r²SCAN+SOC predicts that In2NSb [P3m1] has a volume of the unit cell of 274.9 Å³ and a number of atoms in the cell of 12.
r2SCAN predicts that EuAsO2I [P2_1/m, monoclinic] has a volume of the unit cell of 222.2 Å³ and a number of formula units Z of 2.
r2SCAN predicts that Zr4CuGa [I422] has a volume of the unit cell (Z = 2) of 235.4 Å³.
HSE06 gives Zn2P2S6 (zinc phosphorus trisulfide) [C2/m, monoclinic] a volume of the unit cell of 451.8 Å³, a number of atoms in the cell of 20 and a volume per atom of 22.59 Å³.
MACE-MPA-0 (machine-learned potential) gives Zr2PbSi [Pmn2_1, orthorhombic] a volume of the unit cell (Z = 2) of 171.4 Å³.
PBEsol gives CeLi2In [Fm-3m, cubic] a volume of the unit cell (Z = 4) of 328.6 Å³.
TM gives Ca2CoPtN [P4/mmm, tetragonal] a volume of the unit cell (5 atoms) of 85.30 Å³ and a volume per atom of 17.06 Å³.
r2SCAN predicts that Ga2Te3 (gallium(III) telluride) [Cc, monoclinic] has a volume of the unit cell (20 atoms) of 640.6 Å³ and a volume per atom of 32.03 Å³.
PBEsol predicts that AuI (gold(I) iodide) [F-43m, cubic] has a volume of the unit cell of 259.0 Å³ and a number of formula units Z of 4.
HSE06 gives CaMgAgAuCd [C222_1, orthorhombic] a volume of the unit cell of 467.0 Å³ and a number of formula units Z of 4.
r2SCAN gives HfO2 (hafnium oxide) [C2/m, monoclinic] a volume of the unit cell of 347.8 Å³ and a number of formula units Z of 8.
PBEsol predicts that MoRh2 [Pnma] has a volume of the unit cell (12 atoms) of 167.7 Å³.
PBEsol predicts that fcc Ir [Fm-3m] has a volume of the unit cell (4 atoms) of 56.18 Å³ and a volume per atom of 14.05 Å³.
optB88-vdW predicts that CaPbB4C4 [I422, tetragonal] has a volume of the unit cell of 231.9 Å³, a number of formula units Z of 2 and a volume per atom of 11.59 Å³.
PBE gives HgSiNSb [P3m1] a volume of the unit cell of 89.08 Å³ and a number of formula units Z of 1.
r2SCAN predicts that Y2MgBe2Si2O10 [P2_1, monoclinic] has a volume of the unit cell (34 atoms) of 371.3 Å³ and a volume per atom of 10.92 Å³.
LDA gives In2SeBr2Cl2 [Fmmm] a volume of the unit cell of 794.9 Å³ and a number of atoms in the cell of 28.
HSE06 gives CuPd2Sn [Fm-3m, cubic] a volume of the unit cell (Z = 4) of 247.2 Å³ and a volume per atom of 15.45 Å³.
HSE06 predicts that TiNb2Mo4 [R3m, rhombohedral] has a volume of the unit cell (hexagonal axes) of 351.2 Å³ and a number of atoms in the cell of 21.
r²SCAN+rVV10 predicts that RbFeSe2 [P42/mmc] has a volume of the unit cell (8 atoms) of 213.5 Å³ and a volume per atom of 26.69 Å³.
PBE gives NbRu3O8 [Cmmm, orthorhombic] a volume of the unit cell (24 atoms) of 264.0 Å³.
r²SCAN+SOC predicts that Ta2MoSi2 [P4/mbm, tetragonal] has a volume of the unit cell (Z = 2) of 151.7 Å³.
r2SCAN predicts that NaLaZr2O6 [Imm2, orthorhombic] has a volume of the unit cell (20 atoms) of 270.4 Å³ and a volume per atom of 13.52 Å³.
r2SCAN predicts that Mg2In3Br11 [R-3m, rhombohedral] has a volume of the unit cell (hexagonal axes) of 1773 Å³, a number of atoms in the cell of 48 and a volume per atom of 36.93 Å³.